| crystal | theory | remark | calculated band gap Eg excluding band-tail states [eV] |
|---|---|---|---|
| amorphous Si17Se83 | HSE06 | a learned potential made the glass | 2.531 |